Formula & Theory & Isotropic modulus of rigidity [GPa] & Young's modulus of a randomly oriented polycrystal [GPa] & Polycrystalline Poisson's ratio ν & Stiffness matrix element C11 [GPa] & Stiffness matrix element C12 [GPa] & Stiffness matrix element C13 [GPa] & measured \\
\hline
alpha-tungsten monoboride & PBE0 & 237 & 587 & 0.239 & 630 & 250 & 238 & WB (β, orthorhombic Bf CrB-type, Cmcm): Young's modulus = 608 GPa \\